Simulation summary

Calculations on rhombohedral B₆Co₁₂Pr (space group R3̄m) with DFT-r2SCAN yield a conventional cell volume (hexagonal axes, 57 atoms) of 566.0 Å³ and a volume per atom of 9.930 Å³.

With DFT-r2SCAN, we obtain for hexagonal CSi₃Sr₂Th₃ (space group P6₃/mcm) a conventional cell volume of 463.9 Å³, a number of atoms in the cell of 18 and a volume per atom of 25.77 Å³.